{"formula": "C17H18O4S", "sg": "P21", "xc": "HSE06", "calculated least direct gap [eV]": 4.50, "calculated band gap with spin-orbit coupling [eV]": 4.48}
{"formula": "Na2Si3O7", "sg": "P21/c", "xc": "r²SCAN", "bulk modulus [GPa]": 57}